* K₄Fe₃Cl₁₂ [I4/m]: r2SCAN+U+rVV10 cell volume (Z = 2) 938.6 Å³, volume per atom 24.70 Å³
* LuScAs₂ [P4/mmm]: PET-MAD-S 1.6 (machine-learned potential) cell volume 86.54 Å³, number of atoms in the cell 4, volume per atom 21.64 Å³
* LiCa₂Mn₂P₃ [Cmcm]: DFT (r2SCAN) cell volume (32 atoms) 619.8 Å³, volume per atom 19.37 Å³
* ordered Au₇Sn₀.₅Ge₀.₅ [Amm2]: DFT (r2SCAN) cell volume 573.8 Å³, number of atoms in the cell 32
* Cr₂Co₅Ir [I4/mmm]: MACE-MPA-0 (machine-learned potential) cell volume 185.4 Å³, number of formula units Z 2
* Rb₄U₃Si₄O₁₇ [C2/m]: r2SCAN+U cell volume (56 atoms) 972.2 Å³, volume per atom 17.36 Å³
* Tl₃CrCl₅ [P4bm]: r2SCAN+U+rVV10 cell volume 508.5 Å³, number of atoms in the cell 18, volume per atom 28.25 Å³
* Y₂Ga₃ [Cmcm]: DFT (r2SCAN) cell volume 442.2 Å³, number of atoms in the cell 20, volume per atom 22.11 Å³
* Mo₂PtCo₅ [Amm2]: MACE-MPA-0 (machine-learned potential) cell volume 197.1 Å³, number of atoms in the cell 16
* Mg(OH)2·H2O [C2]: r2SCAN+D3 cell volume 241.0 Å³, number of atoms in the cell 32
* AgNi2Pd2Sn [Imm2]: DFT (r2SCAN) cell volume 182.0 Å³, number of formula units Z 2, volume per atom 15.17 Å³
* D022 TaAl3 [I4/mmm]: RPBE cell volume (8 atoms) 128.4 Å³
* Cs₂EuO₂ [P-1]: DFT (r2SCAN) cell volume 687.2 Å³, number of atoms in the cell 15
* wurtzite ZnSe [P6₃mc]: Stillinger-Weber (force field) cell volume (4 atoms) 91.09 Å³, volume per atom 22.77 Å³
* InGe [I-4m2]: DFT (PBEsol) cell volume (4 atoms) 88.44 Å³, volume per atom 22.11 Å³
* CaFeZn [Pmc21]: DFT (PBE) cell volume (Z = 4) 250.1 Å³
* Pt6AgZn [P4/mmm]: PET-OMAD-S (machine-learned potential) cell volume (Z = 1) 119.1 Å³, volume per atom 14.89 Å³
* hcp Ho: revPBE+D3 cell volume 60.12 Å³, number of atoms in the cell 2, volume per atom 30.06 Å³
* RuPd2Co3Si3 [Amm2]: DFT (PBEsol) cell volume 217.5 Å³, number of formula units Z 2
* Ca₃Ni₂O₇ [Cmc2₁]: r2SCAN+U cell volume (48 atoms) 525.6 Å³
* LaN₂ [Immm]: DFT (PBEsol) cell volume (6 atoms) 90.48 Å³
* Rb₅RhSO₂ [P4/mmm]: SevenNet-l3i5+D3(BJ) (machine-learned potential) cell volume (9 atoms) 281.4 Å³
* ordered Cs₀.₅Rb₁.₅Se [P-4m2]: SevenNet-0 (machine-learned potential) cell volume (6 atoms) 279.5 Å³
* CaYRh₄ [F-43m]: DFT (r2SCAN) cell volume (Z = 4) 421.1 Å³, volume per atom 17.55 Å³